DFT results

Crystal & Space group & Case & Method & Result \\
\hline
cubic TiS2 & Fd-3m & -1.6% uniaxial strain along [001] & WC & elastic strain energy 0.849 meV/atom; tension-positive uniaxial stress -0.939 GPa \\
WSeS/PtS$_2$ van der Waals heterostructure & - & - & r2SCAN+rVV10 & interlayer binding energy 16.18 meV/Å^2; interfacial distance 3.374 Å; interface dipole -0.037 eV \\
ScHBrCl & P6$_3$mc & evaluated at temperature T = 600 K & r2SCAN+rVV10 & cubic anharmonicity of the forces at classical thermal amplitudes as a percentage of the harmonic term 25; percent 4-phonon contribution to τ⁻¹ of heat-carrying phonons 9; tunnelling contribution as a percentage of thermal conductivity 2 \\
WMoSe4 & Cmm2 & Se vacancy, site 4e at 0 0.12 0.33 & DD-RSH-CAM & (0/-) thermodynamic transition level above the valence band edge 0.84 eV; (0/-) thermodynamic transition level below the conduction band edge 0.65 eV \\
cubic SnTe (110) deposited on trigonal BaSb$_2$O$_6$ (10$\bar{1}$1) & - & - & r2SCAN+rVV10 & interfacial work of separation 0.46 J/m²; closest atomic contact across the interface 2.08 Å; interface dipole -0.25 eV \\
GeF$_3$ & R$\bar{3}$ & - & r2SCAN & B/G 1.26; longitudinal sound velocity v$_L$ 3.27 km s⁻¹; transverse wave speed c$_T$ 2.03 km s⁻¹; average acoustic velocity 2.24 km s⁻¹; Debye temperature T$_D$ 279 K; κ$_{ph}$,min 0.72 W/(m·K) \\
AcCoSbO$_6$ & C2 & - & r2SCAN+U shifted to the HSE06 gap & principal refractive index at 589 nm (axis inclined 24° to c) 2.16; 589 nm refractive index along an indicatrix axis inclined at 25° to a 2.28; RI at 589 nm (along b) 2.30 \\
Pt$_5$Cu$_3$ & R$\bar{3}$m & - & r2SCAN & ⟨q$_{Bader}$⟩(Pt) -0.24 e; ⟨q$_{Bader}$⟩(Cu) 0.40 e \\